Calculated properties

Task: estimate the HSE06 hybrid DFT result for SrCaSc4O8 (F-43m).
Answer: conventional cell volume 767.1 Å³ and number of formula units Z 4

Task: estimate the rSCAN result for ScCuSi (P6_3/mmc).
Answer: unit cell volume 95.17 Å³, number of formula units Z 2 and volume per atom 15.86 Å³

Task: estimate the PET-OMat-S (machine-learned potential) result for ordered Hf0.2Zr0.8Zn (P4/mmm).
Answer: cell volume 185.0 Å³, number of atoms in the cell 10 and volume per atom 18.50 Å³

Task: estimate the DFT (PBEsol) result for Rb2ThPbS4 (P2/m).
Answer: volume of the unit cell 234.2 Å³ and number of atoms in the cell 8

Q: What does r2SCAN meta-GGA give for Cu2NiAsS4 (I-42m)?
A: The conventional cell volume (16 atoms) is 284.6 Å³.

Q: What does PET-MAD-S 1.6 (machine-learned potential) give for ZrIrAl (P-62m)?
A: The cell volume V is 155.8 Å³ and the number of formula units Z is 3.

Task: estimate the r2SCAN+rVV10 result for LaAgSe2 (P212121).
Answer: unit cell volume 435.5 Å³ and number of atoms in the cell 16

Q: What does HSE06 hybrid DFT give for LiAg4Cu (Amm2)?
A: The cell volume V (Z = 2) is 198.4 Å³ and the volume per atom is 16.53 Å³.

Task: estimate the LAK result for TaNbSe8 (P422).
Answer: unit cell volume 237.6 Å³ and number of formula units Z 1

Task: estimate the HISS result for ordered Sc0.2In0.6Al0.2N (R3m).
Answer: unit-cell volume (hexagonal axes, 30 atoms) 419.9 Å³

Q: What does r2SCAN meta-GGA give for NbWO4 (P-42_1m)?
A: The unit-cell volume is 137.9 Å³ and the number of formula units Z is 2.

Q: What does MS2 give for Nb3Au (P4/mmm)?
A: The unit-cell volume is 71.01 Å³ and the number of formula units Z is 1.

Task: estimate the DFT (PBE) result for Rb2AuSb (Cmcm).
Answer: unit cell volume 630.2 Å³ and number of formula units Z 4

Task: estimate the AM05 result for SnO2 (P6_222).
Answer: conventional cell volume (9 atoms) 205.3 Å³ and volume per atom 22.81 Å³

Task: estimate the r2SCAN+U result for CrIrF6 (R-3).
Answer: unit cell volume (hexagonal axes) 283.7 Å³, number of formula units Z 3 and volume per atom 11.82 Å³

Task: estimate the PET-OMat-S (machine-learned potential) result for TiCuB (P-3m1).
Answer: unit-cell volume (6 atoms) 70.36 Å³ and volume per atom 11.73 Å³

Q: What does DFT (PBE) give for Co2PbSb (Amm2)?
A: The volume of the conventional unit cell (8 atoms) is 144.0 Å³ and the volume per atom is 18.00 Å³.

Task: estimate the r2SCAN meta-GGA result for CuMnGaS3 (Cm).
Answer: cell volume V (12 atoms) 234.1 Å³

Task: estimate the rSCAN result for ordered Zr0.5Ti0.5PdSi (P-4m2).
Answer: cell volume 106.0 Å³, number of atoms in the cell 6 and volume per atom 17.67 Å³

Q: What does SevenNet-l3i5 (machine-learned potential) give for SnCa3Hf4O12 (Im-3)?
A: The cell volume V (Z = 2) is 532.7 Å³.

Task: estimate the rVV10 result for IrSF (R3m).
Answer: cell volume (hexagonal axes, Z = 3) 147.4 Å³

Q: What does DFT (PBEsol) give for NiCu3 (I4/mmm)?
A: The conventional cell volume (Z = 4) is 176.7 Å³.

Task: estimate the r2SCAN meta-GGA result for MoZnAl2 (I4/mmm).
Answer: unit cell volume 117.1 Å³ and number of formula units Z 2

Q: What does DFT (PBEsol) give for cubic BaTiO3 (Pm-3m)?
A: The cell volume is 62.60 Å³ and the number of formula units Z is 1.

Task: estimate the r2SCAN meta-GGA result for MnIrCoSi (Imm2).
Answer: unit cell volume 98.86 Å³, number of atoms in the cell 8 and volume per atom 12.36 Å³

Task: estimate the r2SCAN meta-GGA result for SrTh2ON2 (I4/mmm).
Answer: cell volume (12 atoms) 206.2 Å³

Q: What does DFT (PBE) give for Mn6TeSe5 (R32)?
A: The conventional cell volume (hexagonal axes) is 716.5 Å³ and the number of atoms in the cell is 36.

Task: estimate the DFT (PBEsol) result for Ba2AuSb (R-3m).
Answer: cell volume V (hexagonal axes) 401.1 Å³, number of atoms in the cell 12 and volume per atom 33.42 Å³

Task: estimate the MACE-MPA-0 (machine-learned potential) result for Sr2Ca3Bi2O2 (P-4m2).
Answer: unit cell volume (Z = 1) 243.2 Å³

Q: What does SevenNet-l3i5 (machine-learned potential) give for Ir2Rh3NiAl6 (Pmmm)?
A: The unit cell volume is 161.1 Å³ and the number of formula units Z is 1.

Task: estimate the DFT (PBEsol) result for Zr4NiPt3Ge4 (Pm).
Answer: conventional cell volume (Z = 1) 197.1 Å³ and volume per atom 16.42 Å³

Task: estimate the DFT (PBEsol) result for NaTaF3 (Imma) (remark: doubtful: the cells may be in different spin or electronic states, so their differences needn't come from the stated change).
Answer: volume of the conventional unit cell 244.8 Å³ and number of atoms in the cell 20